Computed values

## AgPt₂Ca₃ [P4/mmm]
DFT-r2SCAN results
width of the hyperbolic frequency range: 0.00 eV
average interband contribution to Im(ε) in the 800–2500 nm range: 26

## CrAlMgO₄ [Imma]
Boltzmann equation in r²SCAN+U results
κ_C/(κ_P + κ_C) at T = 600 K (r2SCAN+U phonon BTE): 4.35 %
mean phonon Γ/ω at 600 K (r2SCAN+U BTE): 1.39 %

## trigonal SnS₂(0001)/cubic BeSe(110) heterojunction, coincidence cell 2
r²SCAN+rVV10 with HSE06 band edges results
valence band offset (SnS₂ relative to BeSe): -0.833 eV
conduction band offset (SnS₂ relative to BeSe): -1.89 eV

## CH₆N₃O₄Re [P-1], at p = 4 GPa
HSE06+BSE results
ground-state direct-exciton binding energy: 1.531 eV
589 nm reflectivity: 9.659 %
real refractive index (589 nm): 1.902

## Hg₂CuTeO₆ [C2/m]
r²SCAN+U results
calculated minimum direct band gap: 0.62 eV
calculated electronic band gap E_g with SOC included: 0.59 eV

## SnZrS₂ [R-3m]
DFT-r2SCAN results
N(E_F) with SOC: 0.50 per eV per atom

## alpha-Si₃N₄, N and Si on each other's sites, charge: 0
DFT-r2SCAN results
remark: ends as another defect, in which an exchanged atom lies far from the site that it was given
swap energy ΔE_swap for two nearby atoms: 10.47 eV

## Pd(001)/Ta₂O₅(111) stack
r²SCAN+rVV10 with HSE06 band edges results
φ_Bn: 1.58 eV

## Zn₃Hg₂Cd₂Te₇ [Cm], Cd_Hg⁰ (site 2 of 2), pure-element reservoirs, 42-atom supercell
PET-MAD-S 1.6 (machine-learned potential) results
formation energy E_f: -0.75 eV

## InLi₂I₃ [C2/m]
r²SCAN+rVV10 results
volume per atom: 35.2 Å3/atom

## BiMn₂O₆As [Pnma]
r²SCAN+U results
net magnetic moment μ: 0.00 μB per atom

## MgGeB₂O₆ [R-3]
DFT-r2SCAN results
volume per atom: 8.7 Å3/atom

## hexagonal Hf₅Ge₃(10-10) on top of orthorhombic BaB₂Se₆(001)
r²SCAN+rVV10 with HSE06 band edges results
remark: this method failed a lab check: a barrier's change between two metals on one substrate
φ_Bn: 1.24 eV
φ_Bp: 1.35 eV

## Ta [Im-3m]
DFT-r2SCAN results
net magnetic moment μ: 0.00 μB per atom

## GeSiSe₃ [C2/m], Hᵢ
DFT-HSE06 results
ε(+/-) − E_v: 0.94 eV
E_c − ε(+/-): 0.60 eV

## phi-AgIn2 [I4/mcm]
TASK results
calculated band-gap energy: 0.00 eV
observed: band gap = 0 eV (C16, a metal, no gap)

## Y₂PS [R-3m]
DFT-r2SCAN results
electric field gradient V_zz at Y: 0.51 ×10²¹ V/m²
EFG asymmetry parameter η at the Y site: 0.00
electric field gradient V_zz at P: 0.58 ×10²¹ V/m²
EFG asymmetry parameter η at the P site: 0.00
electric field gradient V_zz at S: -0.76 ×10²¹ V/m²
EFG asymmetry parameter η at the S site: 0.00

## Au₅PdMg₆ [Immm]
DFT-r2SCAN results
N(E_F) with SOC: 0.29 per eV per atom

## GaNH₃F₃ [Aem2], (100) slab, terminated by half a plane of F over H, from the bulk band edges
r²SCAN+rVV10 results
valence band maximum below the vacuum level: 8.82 eV

## AgLaCa₂F₈ [I4/mmm], Sr_Ca, substituted fraction x = 1/4
DFT-HSE06 results
calculated largest gap near E_F: 5.562 eV
calculated HOMO-LUMO energy gap ΔE_HL: 5.562 eV

## 6R-CaSi₂, electrons
HSE06 with spin–orbit coupling results
absolute Seebeck coefficient S(T = 300 K) at doping level N = 1e+18 cm⁻³: -11 uV/K
absolute Seebeck coefficient S(T = 300 K) at doping level N = 1e+19 cm⁻³: -11 uV/K
absolute Seebeck coefficient S(T = 300 K) at doping level N = 1e+20 cm⁻³: -10 uV/K

## Zn₃Mg₅Sr [Cmcm]
DFT-r2SCAN results
volume per atom: 23.4 Å3/atom

## Ag4TiTe4 [I-42m]
r²SCAN+rVV10 results
E_f: -0.28 eV/atom

## Rh₄La₂Ge₃Sb [P-4m2]
DFT-r2SCAN results
orbital-resolved DOS at E_F for Sb 5p (eV⁻¹ per Sb atom): 0.23

## AlMg₃Pt₄ [I4/mmm]
DFT-HSE06 results
compression modulus: 150 GPa

## polar orthorhombic HfO₂, fluorine–vacancy pair moving on the oxygen sublattice, charge state +3
DFT-HSE06 results
remark: The guest and the vacancy have formal charges of one sign, so they may repel, and be kept together only by the definition
ΔE_m ([0 0 1] direction): 0.58 eV
highest TS energy among impurity hops: 0.58 eV

## Mo₂AmSi₂C [P4/mmm]
DFT-r2SCAN results
volume per atom: 15.8 Å3/atom

## CaLaY2 [R3m]
DFT-r2SCAN results
color coordinate L*: 81
colour parameter a*: -1
CIE b*: -2
CIELAB chroma C*: 2

## As₂Te₂O₉ [Cc]
DFT-r2SCAN results
mean longitudinal optical phonon energy: 62 meV

## apatite-type Ba₅P₃O₁₂Br, 300 K
DFT-r2SCAN results
third-order force as a percentage of the second-order force for classical thermal displacements: 15
100 × τ_4ph⁻¹/τ_total⁻¹ for heat-carrying modes: 14
100 × κ_C/(κ_P + κ_C): 31

## AlZnPS [R3m]
DFT-r2SCAN results
slope of the CB edge energy vs. temperature at T = 300 K in a fixed cell: -0.23 meV/K
zero-point shift ΔE_CBM excluding lattice expansion: -53 meV
conduction band edge shift at 300 K (fixed lattice): -98 meV

## Sm₄O₄Se₃ [Amm2]
DFT-r2SCAN results
⟨q_Bader⟩(Sm): 2.10 e
⟨q_Bader⟩(O): -1.40 e
⟨q_Bader⟩(Se): -0.93 e